{"formula": "WSc2", "sg": "I4/mmm", "xc": "PET-MAD-S 1.6 (machine-learned potential)", "cell volume V [Å³]": 124.3, "number of atoms in the cell": 6}
{"formula": "CoLaGe3", "sg": "I4mm", "xc": "HSEsol", "unit cell volume (10 atoms) [Å³]": 178.1}
{"formula": "rocksalt zirconium monosulfide", "xc": "GGA-PBEsol", "volume of the conventional unit cell [Å³]": 137.6, "number of atoms in the cell": 8}
{"formula": "Nb5WV4", "sg": "P4/mmm", "xc": "PET-OMat-S (machine-learned potential)", "unit cell volume [Å³]": 162.1, "number of atoms in the cell": 10}
{"formula": "Al2Ga3Sb4As", "sg": "R3m", "xc": "GGA-PBE", "cell volume V (hexagonal axes) [Å³]": 864.6, "number of atoms in the cell": 30}
{"formula": "magnesium zirconate", "sg": "R3c", "xc": "GGA-PBEsol", "unit-cell volume (hexagonal axes, Z = 6) [Å³]": 343.0}
{"formula": "Lu4CGa2", "sg": "I4/mmm", "xc": "mBEEF", "conventional cell volume [Å³]": 302.8, "number of formula units Z": 2, "volume per atom [Å³]": 21.63}
{"formula": "BaAgPdZn2", "sg": "F222", "xc": "SevenNet-0 (machine-learned potential)", "remark": "doubtful", "unit cell volume [Å³]": 463.3, "number of atoms in the cell": 20}
{"formula": "half-Heusler LuNiSb", "sg": "F-43m", "xc": "r²SCAN", "unit cell volume [Å³]": 241.2, "number of atoms in the cell": 12}
{"formula": "Ni3Pd3Si2", "sg": "Pmmm", "xc": "BLYP", "conventional cell volume [Å³]": 107.7, "number of atoms in the cell": 8}
{"formula": "WMo3Se8", "sg": "P-6m2", "xc": "r²SCAN+rVV10", "volume of the unit cell [Å³]": 247.8, "number of formula units Z": 1, "volume per atom [Å³]": 20.65}
{"formula": "CdCu2SiS4", "sg": "I-42m", "xc": "r²SCAN", "unit cell volume (Z = 2) [Å³]": 305.3}
{"formula": "bismuth telluroiodide", "sg": "P3m1", "xc": "r²SCAN", "unit-cell volume (Z = 1) [Å³]": 121.5, "volume per atom [Å³]": 40.51}
{"formula": "GaNiAu2", "sg": "I4/mmm", "xc": "SevenNet-l3i5 (machine-learned potential)", "remark": "doubtful: it relaxed to a cell whose proportions differ from the given one's by over 8%", "conventional cell volume [Å³]": 126.3, "number of atoms in the cell": 8}
{"formula": "ZnC4H4Se4", "sg": "C2", "xc": "PET-MAD-S 1.6 (machine-learned potential)", "unit cell volume [Å³]": 489.6, "number of formula units Z": 2, "volume per atom [Å³]": 18.83}
{"formula": "WTa2", "sg": "P4/nmm", "xc": "HSE", "unit cell volume (Z = 2) [Å³]": 103.8}